Simulation summary

ZnSnₓSi₁₋ₓP₂ (x = 0.625) (I4̄2d), random mixed crystal
functional: HSE06 hybrid DFT
theoretical energy gap including spin-orbit interaction: 1.92 eV
theoretical min. direct gap: 1.99 eV
theoretical band gap bowing parameter: 0.43 eV

Sr₂PbSe₃ (P3̄m1)
functional: DFT (PBEsol)
atomic volume: 29.5 Å³/atom

MoZnInF₆ (P312)
functional: DFT (PBEsol)
max. atomic spin moment m_s: 1.916 μB

ZrNb (Fd-3m)
functional: BEEF-vdW
atomic volume: 20.3 Å³/atom

Li₂LaBiSe₄ (P2/m)
functional: DFT (PBEsol)
atomic volume: 24.1 Å³/atom

Cu3(CO3)2(OH)2 (P21/c)
functional: r2SCAN shifted to the HSE06 gap
real part of the refractive index for E ∥ b at 589 nm: 1.78
refractive index along the a axis at 589 nm: 1.80
index of refraction at 589 nm for light polarized perpendicular to the ab-plane: 1.87
lab value: refractive index = 1.73 (azurite, at 589 nm)

Pb2Hg2Se3Te (R3m)
functional: N12-SX
theoretical minimum direct band gap: 1.034 eV

(001) TlWSbO₆ surface (Ima2)
functional: r2SCAN+rVV10
remark: may be polar
specific surface energy: 1.21 J/m2

Li₇NbO₆ (R3), substitutional Cl impurity at the O site, 9b site (0.05, 0.35, 0.93)
functional: r2SCAN with HSE06 band edges
remark: further charges may be stable; The perfect crystal gains by a distortion that a defect or a carrier set off in another calculation, so it is probably unstable at 0 K, and these numbers are for the undistorted form
ZPL energy for hole capture by the 0 charge state: 4.38 eV
relaxation energy E_rel (hole capture, initial charge 0): 1.04 eV
mean phonon energy of the q → q + 1 hole-capture transition with q = 0: 83 meV
lower bound on the HR factor for hole capture at charge 0: 12.5
photoluminescence peak energy for radiative recombination of a valence-band hole with the defect in charge state 0: 3.34 eV

(111) YRuGa₃ surface (Pm3̄m), top layer 3 Y, then 3 Ga
functional: r2SCAN meta-GGA
vacuum work function: 2.71 eV

ZnAl₄ (I4/m), spin-orbit: if heavy
functional: anisotropic Eliashberg theory in r2SCAN
superconducting transition temperature from anisotropic Eliashberg theory in r2SCAN, including any correction for spin-orbit coupling: 0.7 K

weberite-type La₃TaO₇, uniaxial [010] strain of -2%
functional: r2SCAN meta-GGA
theoretical minimum direct band gap: 4.034 eV
lab value: unstrained La3TaO7 (orthorhombic weberite, Cmcm): band gap = 4.6 eV